Simulation summary

Formula, Symmetry, Case, Functional, Remark, Result
Zr₂Se(100) on a SrZnF₄(112) substrate, -, -, r2SCAN+rVV10 with HSE06 band edges, this method failed a lab check: a barrier's change between two metals on one substrate, electron barrier 1.00 eV; hole barrier 6.66 eV
monoclinic AgCdAlTe₃, #8, "(0 1 0) slab, 11.1 Å film", HSE06, -, surface electron affinity 3.42 eV
monoclinic C₁₂H₁₂Cl₂N₂Pt, #15, -, r2SCAN+rVV10, -, energy above hull 192 meV/atom; cohesive energy 4.93 eV/atom; density 2.50 g/cm³; formation energy with spin-orbit coupling -0.143 eV/atom
NaCl-type scandium monobismuthide, -, -, r2SCAN+SOC, "The undoped crystal's own electrons and holes change the coefficient by 10 μV/K or more up to 10²¹ per cm³ at 300 K, up to 10²¹ at 600 K and up to 10²¹ at 900 K, and the second set's often at heavier doping and lower temperature too. Those values, of which some even have their sign reversed, hang on the overlap, and on giving electrons and holes the same relaxation time. r2SCAN can close a real gap. HSE06 gives these bands no gap", undoped carriers of each sign (300 K) 8.7e+20 per cm³; undoped carriers of each sign (600 K) 8.9e+20 per cm³; undoped carriers of each sign (900 K) 9.4e+20 per cm³
triclinic C₁₄H₁₂N₄O₅, #2, -, r2SCAN+rVV10, -, hole mass (at 4° from a) 9.1 m_e; hole mass (at 30° from [01−1]) 33 m_e
monoclinic Li₄(OH)₃I, #11, -, HSE06, -, calculated band gap 5.61 eV
trigonal LiBaIrF₆, #149, -, r2SCAN, -, nearest neighbours (Ir–F) 2.02 Å; nearest neighbours (Li–F) 2.06 Å; nearest neighbours (Ba–F) 2.59 Å
tetragonal LaCu₂Zn₄, #139, -, r2SCAN, -, resistivity times mean free path along worst axis 16.5 ×10⁻¹⁶ Ω m²
monoclinic Cs₅AgF₆, #12, -, r2SCAN, -, mean Bader charge (Cs) 0.89 e; mean Bader charge (Ag) 0.70 e; mean Bader charge (F) -0.86 e
TlCd2MnBr8, P-1, -, HSE06, -, calculated least direct gap 0.83 eV; calculated band gap with spin-orbit coupling 0.79 eV
tetragonal AgAu₂, #141, -, r2SCAN, -, "electrons per atom (filled shells, Ag 4d) 9.9; band centre from the Fermi level (filled shells, Ag 4d) -4.59 eV; electrons per atom (filled shells, Au 5d) 9.8; band centre from the Fermi level (filled shells, Au 5d) -4.30 eV"
monoclinic LiTlPuCl₅, #15, -, r2SCAN+U, -, mean Bader basin volume (Li) 3.8 Å³; mean Bader basin volume (Tl) 34.8 Å³; mean Bader basin volume (Pu) 20.5 Å³; mean Bader basin volume (Cl) 36.2 Å³
σ-dinickel diphosphate, -, -, r2SCAN+U, -, rms displacement along one axis at 298 K (Ni) 0.074 Å; rms displacement along one axis at 298 K (P) 0.061 Å; rms displacement along one axis at 298 K (O) 0.089 Å
hexagonal Ta₆O₁₃(TeO₃)₂, #176, "hydrogen in an interstitial position, in the growth that favours it most", r2SCAN+rVV10 with HSE06 band edges, further charges may be stable, formation energy with Fermi level at valence band top (charge +1) -1.95 eV; formation energy with Fermi level at valence band top (charge -1) 5.16 eV
LaIr4B4, P42/n, -, r2SCAN, -, interband ε2 (3 eV) 15; interband ε2 (5 eV) 10
monoclinic indium gallium zinc oxide (InGaZnO₄), #10, "complex of tin replacing gallium and aluminum replacing zinc, an ordered alloy", HSE06, -, net spin moment (charge +2) 0 μB